Calculated properties

r²SCAN run on MoAl₃ in C2/m finished: E_f = -0.35 eV/atom
r²SCAN+rVV10 run on Rb₂SiTe₂S in P1̄ finished: calculated VBM–CBM gap = 2.19 eV